Computed values

In the lab, O5W2 (phase not stated) shows a formation enthalpy of -1410 kJ/mol (298 K). the learned potential PET-MAD, at its own relaxed structure and not DFT's predicts that O5W2 [P2/m] has a V0 (MLIP-relaxed structure) of 12.87 Å³ per atom, an E_f (MLIP energies, MLIP-relaxed geometries) of -2.183 eV per atom and a MLIP energy above competing phases (MLIP-relaxed structures) of 72 meV per atom.
the learned potential PET-OMATPES, at its own relaxed structure and not DFT's gives AlAs3Ni3 [P63mc] a V0 (MLIP-relaxed structure) of 14.89 Å³ per atom, an E_f (MLIP energies, MLIP-relaxed geometries) of -0.137 eV per atom and a MLIP energy above competing phases (MLIP-relaxed structures) of 269 meV per atom.